Formula	Space group	System	Theory	Result	experiment
CrSnMoO6 (chromium tin molybdenum oxide)	P4_2nm	temp. 300 K	r²SCAN+U	frequency below which phonons contribute 50% of κ_L 83 cm^-1; frequency below which phonons contribute 90% of κ_L 204 cm^-1	-
SrYScTe4 (strontium yttrium scandium telluride)	P2/m	temp. 300 K	r²SCAN+rVV10	phonon frequency at 50% of cumulative κ_lat (grain size 100 nm) 54 cm^-1; phonon frequency at 90% of cumulative κ_lat (grain size 100 nm) 115 cm^-1	-
NbPtAu	Cmcm	-	r2SCAN	asymmetry parameter η of the Nb EFG tensor 0.77	-
platinum(IV) sulfate	P2_1/c	-	r²SCAN+rVV10	electron band mass 14.00 m_0	-
La3NbO7	Pnma	-2.4% biaxial strain in the (100) plane	GW (G₀W₀@r²SCAN)	calculated electronic band gap 4.62 eV	unstrained La3NbO7 (phase not stated): band gap 3.9 eV (powder)
Cs2NaRuCl6 (cesium sodium ruthenium chloride)	P-3m1	-	r²SCAN+rVV10	energy separation to the next valence band of the same spin 0.03 eV	-
LaAlTeO6	P-31c	temp. 600 K	r2SCAN	phonon frequency at 50% of cumulative κ_lat (grain size 100 nm) 81 cm^-1; phonon frequency at 90% of cumulative κ_lat (grain size 100 nm) 301 cm^-1	-
Ag2GeTeS2	Imm2	vanadium-for-Ge substitution, under the most favorable growth conditions for the defect	r²SCAN+rVV10 with HSE06 band edges	formation energy E_f of the defect with charge +1 for a Fermi level at the top of the valence band 1.19 eV; formation energy E_f of the defect with charge 0 for a Fermi level at the top of the valence band 1.17 eV; formation energy E_f of the defect with charge -1 for a Fermi level at the top of the valence band 2.05 eV; formation energy E_f of the defect with charge -2 for a Fermi level at the top of the valence band 3.91 eV	-
Mg2HfO4 (magnesium hafnium oxide)	C2/m	V_{Mg} defect	r²SCAN with HSE06 band edges	N_unpaired (q = -1) 1; N_unpaired (q = -2) 0.00	-
Zr3NiPd3As4 (zirconium nickel palladium arsenide)	Pm	-	r2SCAN	EFG V_zz (Ni) 1.21 ×10²¹ V/m²; asymmetry parameter η of the Ni EFG tensor 0.01; magnitude of the Ni quadrupole coupling constant 4.75 MHz; frequency of the uppermost Ni NQR line 2.37 MHz	-
Sr2NbMoO6	C2/m	-	HSE06	ion-clamped dielectric constant 5.81; optical refractive index 2.41; birefringence 0.068; electronic zero-frequency reflectivity R(0) 0.171; electronic polarizability 19.3 Å³ per formula unit	-
SrZrGe2O7	C2	temp. 600 K	r2SCAN	phonon frequency at 50% of cumulative κ_lat (grain size 100 nm) 97 cm^-1; phonon frequency at 90% of cumulative κ_lat (grain size 100 nm) 350 cm^-1	-